[r2SCAN] Na2ThAs2 in Pnma: unit-cell volume (Z = 4) = 516.4 Å³
[PBEsol] La2LiCuZn4 in #38: unit-cell volume = 300.7 Å³, number of formula units Z = 2, volume per atom = 18.79 Å³
[r2SCAN] Ir4Mn3Al in #229: unit-cell volume (16 atoms) = 220.2 Å³
[PBE] YLuSbBi in #160: unit-cell volume (hexagonal axes, Z = 3) = 359.0 Å³
[r2SCAN+rVV10] ZnGe2F6 in C2/c: unit-cell volume (36 atoms) = 608.4 Å³, volume per atom = 16.90 Å³
[r2SCAN+rVV10] AgIBr in P-1: unit-cell volume (Z = 2) = 181.7 Å³
[r2SCANh] delafossite CuFeO2 in #166: unit-cell volume (hexagonal axes) = 135.6 Å³, number of formula units Z = 3
[SevenNet-l3i5 (machine-learned potential)] orthorhombic TiNiSi in Pnma: unit-cell volume (12 atoms) = 158.6 Å³
[MS-B86bl] Sc4PtAg3 in #123: unit-cell volume (8 atoms) = 156.1 Å³, volume per atom = 19.51 Å³
[WC] CaB6 in Pm-3m: unit-cell volume = 70.61 Å³, number of formula units Z = 1
[r2SCAN+rVV10] Ba4As2IBr in P2/m: unit-cell volume = 318.1 Å³, number of formula units Z = 1
[r2SCAN] corundum-type Ga2O3: unit-cell volume (hexagonal axes, Z = 6) = 291.0 Å³, volume per atom = 9.700 Å³